r²SCANh gives Ge3TeSe2 [P3m1, #156] a net magnetic moment of 0.00 μB/formula unit.
DFT-r2SCAN gives RbSeO2F [Ama2, #40] a net magnetic moment of 0.00 μB/formula unit.
DFT-r2SCAN predicts that Na2Li2PbO4 [C2, #5] has a net magnetic moment of 0.00 μB/formula unit.
DFT-r2SCAN gives ZnPd2AuO6 [Cmmm, #65] a net magnetic moment of 0.00 μB/formula unit.